Simulation summary

Formula; Space group; Theory; Density of states at the Fermi level [per eV per atom]
Ga8Ni4Sr; I4/mmm; DFT (r2SCAN); 0.33
Np2Co2In; P4/mbm; DFT (r2SCAN); 1.00
Mg6PtGa; I4/mmm; DFT (r2SCAN); 0.30
Pt8Rh2Cr; C2/m; DFT (r2SCAN); 1.19
Cu2Rh2La3Ge2Si2; Immm; DFT (r2SCAN); 0.54
TiSb; P63/mmc; DFT (r2SCAN); 0.49
Y2Ni3PtGa2; P3m1; DFT (r2SCAN); 0.53
Sc2CS; P63/mmc; DFT (r2SCAN); 0.015
InRhNb; Immm; DFT (r2SCAN); 0.39
Sr2CuNiN2; Pmmm; DFT (r2SCAN); 0.26
ZnHf2Si; P21/m; DFT (r2SCAN); 0.50
Ni2CoSc3; P4/mmm; DFT (r2SCAN); 0.49
GaFeTa; Imma; DFT (r2SCAN); 0.44
HfTaCo; Fmmm; DFT (r2SCAN); 0.78
La2MoC2; Pnma; DFT (r2SCAN); 0.51
Sc2YCaSe4; P2/m; DFT (r2SCAN); 0.53
RhCoLa2N; P4/mmm; DFT (r2SCAN); 0.35
Ru3NiAs8; P2/m; DFT (r2SCAN); 0.38
MnNi3Se6; R3; DFT (r2SCAN); 0.37
MgHfAu2; Fm-3m; DFT (r2SCAN); 0.48
Zn4CoTi5; P4/mmm; DFT (r2SCAN); 0.43
Ta4Nb4Au; I4/mmm; DFT (r2SCAN); 0.78
TiRh; Cmmm; DFT (r2SCAN); 0.96
ScPdAcTe3; P21/m; r²SCAN+rVV10; 0.044